First-principles data

[PBEsol] Hf3VN4 (P-6m2): lowest optical-branch frequency at the BZ center (negative for an imaginary mode) = 83.31 cm^-1, ab-plane electron-phonon resistivity at 300 K = 112.0 micro-ohm cm, phonon-limited resistivity along the c axis at 300 K = 36.71 micro-ohm cm, electron-phonon coupling strength λ = 0.828, mean free path of electrons at 300 K = 2.302 nm
[rSCAN] MgCdZnO3 (C2/m): calculated max. energy gap near EF = 1.267 eV, calculated electronic gap between occupied and empty levels = 1.267 eV
[r2SCAN+rVV10] P42/mnm TiO2(110) on Cmcm BaZnOS(110): ideal work of separation = 1.68 J m-2, minimum distance across the interface d_min = 1.93 Å, interface dipole (ID) = 1.37 eV
[r2SCAN+rVV10] HfP2S6 (No. 146): sliding barrier ΔE_slide = 1.19 meV/Å², interlayer sliding barrier (at the harder gap if there are two) = 1.19 meV/Å²
[r²SCAN] Y8Pt3Se4S (R-3m): stiffness matrix element C11 = 122 GPa, stiffness matrix element C12 = 46.1 GPa, stiffness matrix element C13 = 58.3 GPa, stiffness matrix element C33 = 117 GPa, stiffness matrix element C44 = 40.2 GPa, stiffness matrix element C14 = -10.2 GPa
[HSE06] Ge2SiSe6 (No. 15): high-frequency dielectric constant = 6.57, refractive index (RI) = 2.56, birefringence δ = 0.122, R (below Eg) = 0.192, electronic polarizability = 37.2 Å³ per formula unit
[r²SCAN] Ir3Zn5 (No. 65): stiffness matrix element C11 = 229 GPa, stiffness matrix element C12 = 187 GPa, stiffness matrix element C13 = 154 GPa, stiffness matrix element C22 = 264 GPa, stiffness matrix element C23 = 151 GPa, stiffness matrix element C33 = 273 GPa
[LDA] Pb5Ge3O8 (No. 107): hole eff. mass (directional harmonic avg.) = 1.367 m₀